| formula | space group | case | functional | result |
|---|---|---|---|---|
| Cs2GeI4 | Fmm2 | - | r2SCAN+rVV10 | ρ 4.34 g/cm³; energy relative to competing phases 14 meV atom⁻¹; crystal binding energy relative to isolated atoms 2.80 eV per atom |
| GaSeBr | Pmn2_1 | - | HSE06+D3 | net spin moment 0.00 Bohr magnetons per atom |
| CaB2H6 | R-3 | - | r2SCAN meta-GGA | heat of formation -0.38 eV per atom |
| Al2SiO4F2 | Fdd2 | - | DD-r2SCANH | smallest vertical gap relative to the band gap Eg, both from DD-r2SCANH 0.00 eV |
| delta-GaSe | P6_3mc | two-dimensional (2D) nanosheet, 1-layer | MACE-MPA-0+D3(BJ) (machine-learned potential) | cleavage energy Ecl 0.32 J m⁻² |
| ScSe | P6_3/mmc | at the lattice parameters of ScTe | DFT (PBEsol) | basal-plane ρe-ph at 300 K 120.8 μΩ·cm; 300 K lattice-scattering resistivity along c 64.17 μΩ·cm; electron-phonon mass enhancement parameter λ 0.649; electron MFP at 300 K 2.103 nm |
| K3CrS2F4 | P-1 | - | r2SCAN+rVV10 | calculated band gap Eg 1.71 eV |
| TaWC | P3m1 | - | vdW-DF-cx | atomic volume 13.0 Å^3/atom |
| calcite CaCO3 | R-3c | (0001) in-plane biaxial strain of +0.8% | DFT (PBEsol) | calculated direct band gap 5.115 eV |
| HgNb2O6 | Pbcn | - | r2SCAN meta-GGA | calculated band gap Eg 3.25 eV |
| Li6BeO4 | P6_3mc | temperature: 300, bands: hse06, carriers: holes, doping: 19 | strained cells' levels (r2SCAN, without spin-orbit coupling) | hole deformation potential Ξh 2.2 eV |
| Li3Bi2O2F5 | Cmc2_1 | - | r2SCAN meta-GGA | ρ 6.25 g/cm³; energy relative to competing phases 29 meV atom⁻¹; crystal binding energy relative to isolated atoms 4.14 eV per atom |
| NbMo2 | P-3m1 | - | r2SCAN meta-GGA | direction-averaged resistivity scaling figure of merit (ρ0λ) 7.255 10⁻¹⁶ Ω m²; ρλ figure of merit for basal-plane transport 7.410 10⁻¹⁶ Ω m²; c-axis resistivity–mean free path product 6.965 10⁻¹⁶ Ω m²; ν_VRH 0.321; longitudinal sound velocity vl (polycrystalline) 6.180 km/s; polycrystalline shear wave velocity 3.176 km/s |
| Zr3V2Sn3B | P63/mcm | - | r2SCAN meta-GGA | atomic volume 18.5 Å^3/atom |
| Sr2CuSbI2 | R3m | - | an independent-particle absorption spectrum (r2SCAN+rVV10, shifted to HSE06's gap) | birefringence (λ = 589 nm) 0.797; refractive index at 589 nm 2.96; calculated absorption onset relative to the band gap 0.58 eV |
| CdSnO3 | R32 | (0001) in-plane biaxial strain of +1.5% | r2SCAN meta-GGA | average electron effective mass 0.18 mₑ |